First-principles data

1. tetragonal ZrSiSe (001) deposited on hexagonal TaS$_2$ (0001): r2SCAN+rVV10 separation work 0.353 J m-2, minimum atom–atom distance between film and substrate 3.32 Å, Φ(ZrSiSe) − Φ(TaS$_2$) -1.16 eV